Calculations on Ga$_4$InCu$_3$La$_2$ (P$\bar{4}$m2, no. 115) with r2SCAN yield a CIE L* of 77, an a* value of 1, a b* coordinate in CIELAB colour space of 1 and a C* of 2.
Calculations on Al$_3$Au$_2$CuHf$_3$ (P$\bar{6}$2m, no. 189) with r2SCAN yield a CIE L* of 79, an a* value of -4, a b* coordinate in CIELAB colour space of 3 and a C* of 5.
Calculations on RuLa$_2$Ge$_3$ (Fmmm, no. 69) with r2SCAN yield a CIE L* of 74, an a* value of -1, a b* coordinate in CIELAB colour space of 3 and a C* of 3.
Calculations on Cu$_2$TiHfGe$_4$ (P4mm, no. 99) with r2SCAN yield a CIE L* of 79, an a* value of -2, a b* coordinate in CIELAB colour space of 3 and a C* of 4.